RbTlCl2 [P4/mmm] by r²SCAN+rVV10 shifted to the HSE06 gap -> refractive index at long wavelengths 1.98, electronic permittivity 3.91, refractive index at 589 nm 2.05, birefringence at long wavelengths 0.004, birefringence at 589 nm 0.005, Abbe number 19
Y2NiRh2Si3 [Amm2] by r2SCAN -> mean Bader basin volume (Y) 14.8 Å³, mean Bader basin volume (Ni) 18.5 Å³, mean Bader basin volume (Rh) 18.9 Å³, mean Bader basin volume (Si) 16.4 Å³